- WMoGeSi [P3m1]: PET-MAD-S 1.6 (machine-learned potential) wavenumber of the lowest-lying optical phonon at the Brillouin zone centre (negative if imaginary) 176.6 cm-1